Simulation summary

| Compound | Space group | Theory | Unit cell volume [Å³] | Number of formula units Z | Volume per atom [Å³] |
|---|---|---|---|---|---|
| GePb4C | #156 | PET-OMAD-S (machine-learned potential) | 159.6 | 1 | 26.59 |